{"formula": "AlYZn4", "sg": "P6/mmm", "xc": "HSE06", "lowest optical phonon at the zone centre (negative if imaginary) [cm⁻¹]": 58.61}
{"formula": "KO5VZr", "sg": "C2/c", "xc": "r2SCAN shifted to the HSE06 gap", "onset of direct absorption at 1 per μm [eV]": 4.42, "calculated onset above band gap [eV]": 0.42, "onset of direct absorption at 10 per μm [eV]": 4.75, "direct absorption at 589 nm [per μm]": 0.00, "efficiency of an ideal solar cell 0.5 μm thick by direct absorption [%]": 0.0}
{"formula": "LaSi2SrZn2", "sg": "P-3m1", "xc": "PBEsol", "remark": "doubtful: the average over energy may be far from the value at the Fermi level itself, and can even change the other way", "density of states within about 0.2 eV of the Fermi level [states/eV per atom]": 0.425}
{"formula": "NaCN2H", "sg": "Pbcm", "xc": "r2SCAN+rVV10", "density [g/cm³]": 1.89, "energy above competing phases [meV/atom]": 45, "cohesive energy [eV/atom]": 4.53}
{"formula": "Sb2Se", "sg": "C2/m", "xc": "r2SCAN+rVV10", "remark": "metallic, and in good metals electrons carry most of the heat", "bulk over shear modulus": 2.08, "longitudinal sound speed [km/s]": 3.88, "transverse sound speed [km/s]": 2.10, "mean sound speed [km/s]": 2.35, "Debye temperature [K]": 232, "minimum lattice thermal conductivity [W/(m K)]": 0.50}
{"formula": "As2Fe3Mn3P", "sg": "P-62m", "xc": "r2SCAN", "density [g/cm³]": 7.59, "energy above competing phases [meV/atom]": 33, "cohesive energy [eV/atom]": 3.99, "states at Fermi level [per eV per atom]": 0.35}
{"formula": "O3S", "sg": "P21/c", "case": "T/K = 300", "xc": "r2SCAN+rVV10", "cubic forces at classical thermal displacements percent of harmonic": 13}
{"formula": "BaCaCoN2", "sg": "C2/m", "xc": "HSE06", "calculated band gap [eV]": 1.61}
{"formula": "scheelite-type CrO4Sr", "case": "conduction electrons", "xc": "r2SCAN with spin–orbit coupling", "Seebeck coefficient at 300 K (doping 1e+18 per cm³) [μV/K]": -627, "Seebeck coefficient at 300 K (doping 1e+19 per cm³) [μV/K]": -430, "Seebeck coefficient at 300 K (doping 1e+20 per cm³) [μV/K]": -242, "Seebeck coefficient at 300 K (doping 1e+21 per cm³) [μV/K]": -112}
{"formula": "BrF3Ge2", "sg": "P212121", "xc": "r2SCAN+rVV10", "volume [Å³ per atom]": 19.5}
{"formula": "Br8NaSbSr2", "sg": "P2/m", "xc": "r2SCAN+rVV10", "electrons per atom (filled shells, Sb 5s)": 2.0, "band centre from the valence band top (filled shells, Sb 5s) [eV]": -7.50, "electrons per atom (filled shells, Sb 5p)": 2.1, "electrons per atom (filled shells, Br 4p)": 5.6, "band centre from the valence band top (filled shells, Br 4p) [eV]": -1.66}
{"formula": "Ge7Hf10", "sg": "P-31m", "xc": "r2SCAN", "colour CIELAB (L*)": 73, "colour CIELAB (a*)": 2, "colour CIELAB (b*)": 0.00, "colour CIELAB (C*)": 2}
{"formula": "Ir2TaTi", "sg": "P4/mmm", "xc": "r2SCAN", "formation energy [eV per atom]": -0.76}
{"formula": "Ag2Ca3P4Zn2", "sg": "P-3m1", "xc": "PET-OMat-S (machine-learned potential)", "elastic constant C44 [GPa]": 32.08, "Poisson's ratio (Hill average)": 0.261, "longitudinal speed of sound in a polycrystal [km/s]": 5.112, "transverse speed of sound in a polycrystal [km/s]": 2.906, "elastic Debye temperature [K]": 350.7}
{"formula": "ordered ZnTe0.5Se0.5", "sg": "Cm", "xc": "r2SCAN and r2SCAN+rVV10", "remark": "signs depend on the cell's orientation", "electrons' part of the Pockels coefficient (r11) [pm/V]": -2.99, "electrons' part of the Pockels coefficient (r23) [pm/V]": 2.38, "electrons' part of the Pockels coefficient (r42) [pm/V]": 2.39, "electrons' part of the Pockels coefficient (r53) [pm/V]": 1.70, "electrons' part of the Pockels coefficient (r31) [pm/V]": 1.71, "electrons' part of the Pockels coefficient (r33) [pm/V]": -1.36}
{"formula": "full-Heusler Co2MnSb", "xc": "r2SCAN", "calculated band gap with spin-orbit coupling [eV]": 0.00}
{"formula": "CN4Ta2W3", "sg": "P3m1", "xc": "LDA", "density of states within about 0.2 eV of the Fermi level [states/eV per atom]": 0.358}
{"formula": "MgOSc3", "sg": "Pmmm", "xc": "r2SCAN", "shear modulus [GPa]": 49.5, "Young's modulus [GPa]": 123, "Poisson ratio": 0.24, "density [g/cm³]": 3.13, "hydrostatic bulk modulus [GPa]": 76.6, "universal anisotropy index": 1.3}
{"formula": "2H-AlCuO2", "xc": "r2SCAN", "bulk over shear modulus": 2.13, "longitudinal sound speed [km/s]": 7.72, "transverse sound speed [km/s]": 4.15, "mean sound speed [km/s]": 4.63, "Debye temperature [K]": 642, "minimum lattice thermal conductivity [W/(m K)]": 1.9}
{"formula": "CuTiW", "sg": "P4/nmm", "xc": "PBEsol", "density [g/cm³]": 11.42, "energy above competing phases [meV/atom]": -8, "states at Fermi level [per eV per atom]": 0.53}
{"formula": "Ba2MgSb2", "sg": "Cmc21", "xc": "r2SCAN+rVV10", "mean Bader basin volume (Ba) [Å³]": 31.4, "mean Bader basin volume (Mg) [Å³]": 8.8, "mean Bader basin volume (Sb) [Å³]": 59.5}
{"formula": "V12Zn3Al", "sg": "Pmmm", "xc": "r2SCAN", "nearest neighbours (V–V) [Å]": 2.36, "nearest neighbours (V–Zn) [Å]": 2.67, "nearest neighbours (V–Al) [Å]": 2.68}
{"formula": "GeMn2Se4", "sg": "I-42m", "xc": "r2SCAN", "remark": "doubtful: it relaxed to a cell whose proportions differ from the given one's by over 8%", "transverse speed of sound in a polycrystal [km/s]": 1.729, "elastic Debye temperature [K]": 193.5}
{"formula": "CaSn8Sr2", "sg": "C2/m", "xc": "r2SCAN", "field gradient Vzz (Sr) [×10²¹ V/m²]": -2.07, "field gradient's asymmetry (Sr)": 0.20, "quadrupole coupling size (Sr) [MHz]": 15.2, "highest NQR line (Sr) [MHz]": 2.53, "field gradient Vzz (Ca) [×10²¹ V/m²]": 1.25, "field gradient's asymmetry (Ca)": 0.88}
{"formula": "MgSn8Sr2", "sg": "P4/mmm", "xc": "r2SCAN", "field gradient Vzz (Mg) [×10²¹ V/m²]": 0.09, "field gradient's asymmetry (Mg)": 0.00, "quadrupole coupling size (Mg) [MHz]": 0.415, "highest NQR line (Mg) [MHz]": 0.125}
{"formula": "CsCaVS4", "sg": "P21/m", "xc": "r2SCAN+rVV10", "density [g/cm³]": 3.04}
{"formula": "BFN2Sr2", "sg": "Pnma", "case": "lithium substitutional on strontium (Li_Sr), Wyckoff site 4c, atomic coordinates 0.18, 0.25, 0.52", "xc": "r2SCAN with HSE06 band edges", "remark": "further charges may be stable", "transition level above valence band (0/-1) [eV]": 0.94, "transition level below conduction band (0/-1) [eV]": 2.80}
{"formula": "As4Hf3Y4Zr", "sg": "C2/m", "xc": "PBEsol", "lowest optical phonon at the zone centre (negative if imaginary) [cm⁻¹]": 20.14}
{"formula": "CoGe2Sr", "sg": "R-3m", "xc": "r2SCAN", "magnetisation [T]": 0.13, "spin polarisation at Fermi level [%]": -47}
{"formula": "MnPt6Zr", "sg": "P4/mmm", "xc": "r2SCAN", "remark": "metallic, and in good metals electrons carry most of the heat", "bulk over shear modulus": 2.47, "longitudinal sound speed [km/s]": 4.51, "transverse sound speed [km/s]": 2.31, "mean sound speed [km/s]": 2.59, "Debye temperature [K]": 309, "minimum lattice thermal conductivity [W/(m K)]": 0.81}
{"formula": "CuCdGaS3", "sg": "Cc", "xc": "HSE06+D3", "calculated least direct gap [eV]": 1.86, "calculated band gap with spin-orbit coupling [eV]": 1.86, "density [g/cm³]": 4.71, "energy above competing phases [meV/atom]": 22}
{"formula": "AuGe8Sc15Se32", "sg": "C2/m", "xc": "r2SCAN+rVV10", "calculated band gap [eV]": 0.40}